Crystal  Space group  Theory  Average plasma frequency [eV]
rhombohedral Cu3ZnGa3  R-3m  r2SCAN, from the Fermi surface  6.45
Sc2SbTe  R-3m  r2SCAN, from the Fermi surface  3.95
cubic BaSrBiZnO6  F-43m  r2SCAN, from the Fermi surface  2.56
rhombohedral Zr2PTe2  R-3m  r2SCAN, from the Fermi surface  3.69
C15 ScIr2  Fd-3m  r2SCAN, from the Fermi surface  2.79
orthorhombic Ta2Pd  Fmmm  r2SCAN, from the Fermi surface  5.79
monoclinic Ni5Ge3  C2/c  r2SCAN, from the Fermi surface  3.47
filled skutterudite CaOs4Sb12  Im-3  r2SCAN, from the Fermi surface  2.08
tetragonal HfBi  P4/nmm  r2SCAN+D4, from the Fermi surface  4.41
tetragonal RuBe2Zn  P4/mmm  r2SCAN, from the Fermi surface  6.40
cubic TaW3  Fm-3m  r2SCAN, from the Fermi surface  6.94